Ga2BiAlO6 in No. 8 by PBEsol → volume of the unit cell (Z = 2) 238.0 Å³
Ti3VSe6 in No. 148 by r2SCAN → volume of the unit cell (hexagonal axes, 30 atoms) 618.3 Å³, volume per atom 20.61 Å³
V15Pt in No. 221 by r2SCAN → volume of the unit cell 213.8 Å³, number of atoms in the cell 16
CaCuS2 in P4/mmm by LDA → volume of the unit cell (4 atoms) 74.87 Å³, volume per atom 18.72 Å³
In2Bi2Se5 in P-3m1 by HSE06+D3(BJ) → volume of the unit cell (Z = 1) 231.2 Å³
Bi2CoTe5 in No. 5 by r2SCAN+rVV10 → volume of the unit cell 2993 Å³, number of atoms in the cell 96
YCoIn4Ga in No. 123 by r2SCAN → volume of the unit cell (7 atoms) 147.3 Å³, volume per atom 21.05 Å³
MgCd2S2Te in P3m1 by HISS → volume of the unit cell 164.0 Å³, number of formula units Z 1, volume per atom 27.34 Å³
CaIr2O5 in No. 12 by r2SCAN → volume of the unit cell (32 atoms) 367.7 Å³
ZrGeTe3 in Pnma by r2SCAN+D4 → volume of the unit cell 646.8 Å³, number of atoms in the cell 20
Ti2Ge3 in No. 12 by r2SCAN → volume of the unit cell (Z = 2) 161.8 Å³
Tb5Ga3 in No. 140 by r2SCAN → volume of the unit cell 826.6 Å³, number of atoms in the cell 32
TiPdGe in No. 194 by PBEsol → volume of the unit cell 89.71 Å³, number of formula units Z 2, volume per atom 14.95 Å³
ordered GaTe0.5Se0.5 in No. 46 by PBEsol → volume of the unit cell (16 atoms) 386.5 Å³
RaS2 in C2/c by HISS → volume of the unit cell 380.9 Å³, number of atoms in the cell 12
rock-salt SnSe in Fm-3m by vdW-DF3-opt2 → volume of the unit cell 217.4 Å³, number of formula units Z 4
Cr4GaB4 in Pmmm by r2SCAN → volume of the unit cell 166.1 Å³, number of formula units Z 2
SrLaSb in I4/mmm by r2SCAN → volume of the unit cell 423.1 Å³, number of atoms in the cell 12, volume per atom 35.26 Å³
LaNi2Au3 in No. 44 by r2SCAN → volume of the unit cell 210.4 Å³, number of formula units Z 2
V14Cr in No. 136 by r2SCAN → volume of the unit cell 403.8 Å³, number of atoms in the cell 30
Ta5C3P2 in No. 166 by PET-OMAD-S (machine-learned potential) → volume of the unit cell (hexagonal axes) 382.5 Å³, number of formula units Z 3
Pb3Te2Br2 in No. 12 by MACE-MPA-0 (machine-learned potential) → volume of the unit cell 558.1 Å³, number of atoms in the cell 14
Y2CSe in No. 166 by r2SCAN+rVV10 → volume of the unit cell (hexagonal axes, 12 atoms) 240.2 Å³
La3MnAlS7 in P63 by r2SCAN → volume of the unit cell (Z = 2) 553.0 Å³, volume per atom 23.04 Å³